DFT results

| Compound | Space group | Theory | Remark | Result |
|---|---|---|---|---|
| Pt1 Ta1 Te5 | No. 63 | r2SCAN+rVV10 | - | net magnetic moment 0.00 μB per formula unit |
| Cs1 Ge3 Ir4 | No. 123 | r²SCAN | - | total spin moment per formula unit 0.00 μB |
| Hf1 Pd1 Te2 | No. 14 | r2SCAN+rVV10 | - | net moment per formula unit 0.00 μB |
| famatinite-type In3GaAs4 | I-42m | HSE06+D3 | - | total spin moment 0.00 μB per formula unit |
| C1 Mo5 Si3 | No. 193 | r²SCAN | - | total magnetic moment 0.00 μB/formula unit |
| Mo1 Se1 Te1 | No. 164 | HSE06+D3 | - | total magnetic moment per formula unit 0.00 Bohr magnetons |
| O7 Sb1 Ta2 | No. 33 | r2SCAN+rVV10 | - | net magnetic moment 0.00 μB/formula unit |
| Cd3 Cu4 O7 | No. 44 | AM05+U | another spin order may be lower | total magnetic moment per formula unit 2.23 Bohr magnetons |
| Cs1 K2 Mn1 S4 | No. 121 | WC | another spin order may be lower | magnetic moment 2.0 μB/formula unit |
| N6 P3 Ti1 | No. 4 | r2SCAN+rVV10 | the magnetic order is undecided | magnetic moment per formula unit 1.0 μB |
| Na3ErF6 | R3 | r²SCAN | 4f moments left out | net moment 0.00 μB/formula unit |
| Na2 Ni3 O5 | No. 12 | r2SCAN+U | the magnetic order is undecided | net moment 2.0 μB/formula unit |
| MnNi3Ge | P4/nmm | GGA-PBE | - | magnetic moment 0.00 μB per formula unit |
| Ta2VCo | Amm2 | r²SCAN | the magnetic order is undecided | total magnetic moment per formula unit 0.00 Bohr magnetons |
| Ag2 Mn1 Sn1 | No. 225 | optB86b-vdW+SOC | another spin order may be lower | total spin moment 4.16 μB per formula unit |
| S1 Te3 V2 | No. 164 | r2SCAN+rVV10 | another spin order may be lower | magnetic moment 2.00 μB/formula unit |
| C1 S1 Y2 | No. 166 | r2SCAN+rVV10 | - | magnetic moment 0.00 μB per formula unit |
| S16 Te7 Y1 | No. 166 | HSE06+D3 | - | magnetic moment 0.00 μB/formula unit |
| trivanadium heptaoxide | No. 9 | r2SCAN+U | - | net moment 1.0 μB/formula unit |
| Ba4MnNb3O12 | Im-3m | r²SCAN | - | net magnetic moment 4.0 μB per formula unit |
| Cr3 O8 Zn3 | No. 166 | r2SCAN+U | - | total spin moment 8.00 μB per formula unit |
| La2 Mo1 O6 | No. 14 | r²SCAN | - | total magnetic moment per formula unit 0.00 μB |
| Mo1 O2 Sn1 | No. 12 | r2SCANh | - | net magnetic moment 0.00 μB per formula unit |
| KGdTe2 | R-3m | r²SCAN | other calculations of this phase find no net moment | total magnetic moment per formula unit 7.00 Bohr magnetons |
| Ag1 Fr1 Pa1 Se3 | No. 63 | r2SCAN+rVV10 | - | total magnetization 0.00 μB per formula unit |
| Co1 Ga3 Ti2 | No. 123 | HSE | - | total magnetic moment per formula unit 0.33 μB |
| sodium chromium oxide | No. 82 | r²SCAN | - | total magnetization 3.0 μB per formula unit |
| B2 Fe1 W2 | No. 127 | LDA | other calculations of this phase find no net moment | magnetic moment per formula unit 1.55 μB |
| Au8 Na2 Zn9 | No. 166 | r²SCAN | - | net moment 0.00 μB/formula unit |
| Re1 Ru1 Ta1 W1 | No. 216 | r²SCAN | - | magnetic moment per formula unit 0.00 μB |
| SrHg2BeS4 | I-42m | r²SCAN | - | net moment per formula unit 0.00 μB |
| Cu1 La1 Ni4 | No. 187 | r²SCAN | - | total magnetic moment 1.04 μB per formula unit |